First-principles data

According to r²SCAN, Pd5AgSi (P4/mmm) has an average partial charge on palladium by Bader partitioning of -0.25 e, an average partial charge on silver by Bader partitioning of 0.14 e and an average partial charge on silicon by Bader partitioning of 1.11 e.
At the r²SCAN+rVV10 level, Ca3Cu2Zn2Bi4 (P-3m1) shows an average partial charge on calcium by Bader partitioning of 1.41 e, an average partial charge on copper by Bader partitioning of -0.29 e, an average partial charge on zinc by Bader partitioning of 0.32 e and an average partial charge on bismuth by Bader partitioning of -1.08 e.
At the r²SCAN+U level, YCu3Co4O12 (Im-3) shows an average partial charge on yttrium by Bader partitioning of 2.26 e, an average partial charge on copper by Bader partitioning of 1.31 e, an average partial charge on cobalt by Bader partitioning of 1.56 e and an average partial charge on oxygen by Bader partitioning of -1.04 e.
At the r²SCAN+rVV10 level, C6H16F6N2OTi (P-1) shows an average partial charge on nitrogen by Bader partitioning of -1.08 e, an average partial charge on hydrogen by Bader partitioning of 0.23 e, an average partial charge on titanium by Bader partitioning of 2.53 e, an average partial charge on carbon by Bader partitioning of 0.26 e, an average partial charge on oxygen by Bader partitioning of -1.24 e and an average partial charge on fluorine by Bader partitioning of -0.72 e.
At the r²SCAN level, Ca5BC4Cl3 (Cmcm) shows an average partial charge on calcium by Bader partitioning of 1.51 e, an average partial charge on boron by Bader partitioning of 1.63 e, an average partial charge on carbon by Bader partitioning of -1.65 e and an average partial charge on chlorine by Bader partitioning of -0.85 e.
At the r²SCAN level, Pr4Mg5Ge6 (Cmc2_1) shows an average partial charge on praseodymium by Bader partitioning of 1.47 e, an average partial charge on magnesium by Bader partitioning of 1.51 e and an average partial charge on germanium by Bader partitioning of -2.24 e.
At the r²SCAN level, Nb4Ru4Ir (I4/mmm) shows an average partial charge on niobium by Bader partitioning of 0.96 e, an average partial charge on ruthenium by Bader partitioning of -0.70 e and an average partial charge on iridium by Bader partitioning of -1.03 e.
At the r²SCAN level, V4W5Cr (P4/mmm) shows an average partial charge on vanadium by Bader partitioning of 0.74 e, an average partial charge on tungsten by Bader partitioning of -0.64 e and an average partial charge on chromium by Bader partitioning of 0.23 e.
At the r²SCAN+rVV10 level, C12H16Br2 (P2_1/c) shows an average partial charge on carbon by Bader partitioning of -0.02 e, an average partial charge on hydrogen by Bader partitioning of 0.04 e and an average partial charge on bromine by Bader partitioning of -0.19 e.
According to r²SCAN, VCrPt6 (P-6m2) has an average partial charge on vanadium by Bader partitioning of 1.43 e, an average partial charge on chromium by Bader partitioning of 1.18 e and an average partial charge on platinum by Bader partitioning of -0.44 e.
According to r²SCAN+U, Y3MnO7 (C222_1) has an average partial charge on yttrium by Bader partitioning of 2.24 e, an average partial charge on manganese by Bader partitioning of 2.03 e and an average partial charge on oxygen by Bader partitioning of -1.25 e.
At the r²SCAN level, Ba2Ge3 (Cmcm) shows an average partial charge on barium by Bader partitioning of 1.17 e and an average partial charge on germanium by Bader partitioning of -0.78 e.
At the r²SCAN level, La3Pd2Al9 (Immm) shows an average partial charge on lanthanum by Bader partitioning of 1.30 e, an average partial charge on palladium by Bader partitioning of -2.01 e and an average partial charge on aluminum by Bader partitioning of 0.01 e.
According to r²SCAN+rVV10, CmHBr2 (P6_3/mmc) has a mean net atomic charge of curium from Bader analysis of 1.84 e, an average partial charge on hydrogen by Bader partitioning of -0.58 e and an average partial charge on bromine by Bader partitioning of -0.63 e.
According to r²SCAN+rVV10, RbAg2PSe3S (Cm) has an average partial charge on rubidium by Bader partitioning of 0.80 e, an average partial charge on silver by Bader partitioning of 0.36 e, an average partial charge on phosphorus by Bader partitioning of 0.80 e, an average partial charge on selenium by Bader partitioning of -0.51 e and an average partial charge on sulfur by Bader partitioning of -0.79 e.
According to r²SCAN, CaPd4ZnSn2 (R-3m) has an average partial charge on calcium by Bader partitioning of 1.41 e, an average partial charge on palladium by Bader partitioning of -0.67 e, an average partial charge on zinc by Bader partitioning of 0.53 e and an average partial charge on tin by Bader partitioning of 0.38 e.